Simulation summary

compound	space group	case	theory	remark	result	experiment
Ta₂O₅	Cmmm, no. 65	(100) plane strained biaxially by +1.2%	HSE06+BSE	-	binding energy E_bind of the lowest momentum-direct exciton 0.458 eV; E_opt (first bright exciton) 3.882 eV; index of refraction n at a wavelength of 589 nm accounting for electron-hole attraction 2.348	unstrained Ta2O5 (phase not stated): refractive index 2.28 (at 400 nm)
cubic Y₂O₃	-	calcium-on-yttrium substitution, on the 8a site, fractional coordinates 0, 0, 0	DFT-HSE06	further charges may be stable	no-phonon line energy for electron trapping by the defect in charge state 0 5.03 eV; relaxation energy for electron capture in charge state 0 1.25 eV; average phonon energy for electron capture in charge state 0 47 meV; S (Huang–Rhys, lower bound) for e⁻ capture at q = 0 26.3; classical electron capture barrier ΔEb (initial charge 0) 2.87 eV; PL band maximum ħω_max for radiative capture of a CBM electron in charge state 0 3.78 eV	-
Hf	Cmcm, no. 63	-	DFT-r2SCAN	-	reflectance (λ = 450 nm) 52 %; reflectance (λ = 550 nm) 57 %; reflectance (λ = 633 nm) 56 %; reflectance (λ = 650 nm) 56 %	-
Zn₄In₂O₇	P6₃/mmc, no. 194	-	DFT-r2SCAN	-	elastic modulus c11 232 GPa; elastic modulus c12 152 GPa; elastic modulus c13 94.7 GPa; elastic modulus c33 223 GPa; elastic modulus c44 45.7 GPa	-
Li₄Ba₃Bi₄	Immm, no. 71	-	r2SCAN+rVV10	-	reflectance (λ = 450 nm) 44 %; reflectance (λ = 550 nm) 39 %; reflectance (λ = 633 nm) 35 %; reflectance (λ = 650 nm) 34 %	-
Zr₂NiAs	Amm2, no. 38	-	DFT-r2SCAN	-	reflectance (λ = 450 nm) 44 %; reflectance (λ = 550 nm) 53 %; reflectance (λ = 633 nm) 52 %; reflectance (λ = 650 nm) 51 %	-
SrSe2	C2/c	-	r2SCAN+rVV10	-	calculated minimum direct band gap 0.89 eV	-
FeTi2O2(PO4)2	P21/c	at 600 K	r2SCAN+U	-	lattice contribution to the thermal conductivity parallel to a 2.3 W m-1 K-1; lattice thermal conductivity along [010] 2.4 W m-1 K-1; c-axis lattice thermal conductivity 2.0 W m-1 K-1	-